Formula & Space group & Method & Remark & Result \\
\hline
PrRu4P12 & Im-3 & r2SCAN & metallic, and in good metals electrons carry most of the heat & bulk over shear modulus 1.57; longitudinal sound speed 7.47 km/s; transverse sound speed 4.38 km/s; mean sound speed 4.86 km/s; Debye temperature 580 K; minimum lattice thermal conductivity 1.5 W/(m K) \\
Cu (110) on a cubic ZrO$_2$ (110) substrate & - & r²SCAN+rVV10 & - & shortest distance across 1.97 Å; interface dipole 1.78 eV \\